First-principles data

Ca$_2$Ir$_3$Si (No. 166) by r2SCAN (remark: metallic, and in good metals electrons carry most of the heat) → Wiedemann–Franz electronic thermal conductivity at 300 K 10 W/m·K, Pugh's ductility index (B/G) 2.44, longitudinal wave velocity 4.74 km s⁻¹, transverse wave speed c$_T$ 2.44 km s⁻¹, average speed of sound 2.73 km s⁻¹, Debye temperature T$_D$ 315 K, minimum phonon thermal conductivity 0.80 W/m·K
CaGa$_2$Se$_4$ (No. 97), Ga-site Mg by r2SCAN+rVV10 with HSE06 band edges (remark: further charges may be stable) → (0/-) level relative to the valence band maximum 0.49 eV, (0/-) level's depth below the conduction band minimum 2.13 eV
ZnBeTe$_2$ (No. 31), Be-on-Zn antisite defect, optimal growth conditions for forming the defect by r2SCAN+rVV10 with HSE06 band edges → charge-state 0 formation energy (E$_F$ at the VB maximum) -0.03 eV
Ti$_3$Fe$_2$Zn (No. 123) by r2SCAN → mean atomic volume 14.0 Å^3/atom
Ba$_7$Zr(BO$_3$)$_6$ (No. 148), Ba-site Ho, site 3a: 0 0 0 by r2SCAN with HSE06 band edges (remark: further charges may be stable) → number of unpaired electrons outside 4f shells in charge state +1 0.00, number of unpaired electrons outside 4f shells in charge state 0 1
ordered Sr$_2$Mg$_{0.5}$Zn$_{0.5}$ (No. 123) by r2SCAN → imaginary dielectric function ε$_2$ (interband only) at 0.5 eV 55, imaginary dielectric function ε$_2$ (interband only) at 0.75 eV 29, imaginary dielectric function ε$_2$ (interband only) at 1 eV 17, imaginary dielectric function ε$_2$ (interband only) at 1.25 eV 16, imaginary dielectric function ε$_2$ (interband only) at 1.5 eV 14, imaginary dielectric function ε$_2$ (interband only) at 2 eV 5.3
Sc2NS (P63/mmc), start: PBEsol by G₀W₀@PBEsol → electron lifetime at 2 eV (G0W0 on PBEsol) 4.2 fs, electron λ$_{inel}$ (2 eV, G₀W₀ on PBEsol) 1.5 nm, inelastic lifetime τ of 2 eV holes from PBEsol-based G0W0 23.7 fs, PBEsol+G₀W₀ inelastic mean free path (IMFP) of 2 eV holes 9.8 nm, electron λ$_{inel}$ (5 eV, G₀W₀ on PBEsol) 0.3 nm
MgRhPdSb (No. 216) by r2SCAN → color coordinate L* 67, a* -3, CIELAB b* (+ yellow, − blue) -9, colour coordinate C* (CIELAB) 9